ThPt3 (I4/mmm, #139) | r2SCAN meta-GGA | cell volume 151.7 Å³ | number of formula units Z 2
bcc Fe (Im-3m) | DFT (PBE) | volume of the conventional unit cell 22.86 Å³ | number of atoms in the cell 2
Sc2Pt2Ga (Immm, #71) | DFT (PBEsol) | volume of the conventional unit cell (10 atoms) 178.1 Å³
cubic Laves phase GdAl2 | r²SCAN+D4 | conventional cell volume (Z = 8) 486.0 Å³
BiMnO3 (R3m, #160) | PET-OMat-S (machine-learned potential) | volume of the unit cell (hexagonal axes) 199.6 Å³ | number of atoms in the cell 15
cubic CsPbBr3 (Pm-3m, #221) | DFT-LDA | unit cell volume (Z = 1) 191.0 Å³ | volume per atom 38.19 Å³
Ca4Sc6O13 (I-43m, #217) | DFT-LDA | volume of the unit cell 792.2 Å³ | number of atoms in the cell 46
defect chalcopyrite CdAl2S4 | DFT-LDA | volume of the unit cell 298.0 Å³ | number of atoms in the cell 14